Al2VO4 (space group P2_1/m) | r2SCAN+U | twist of the spin spiral: 175 ° per nm | period of the spin spiral: 21 Å | angle from collinear of the spiral's nearest spins that turn: 25 °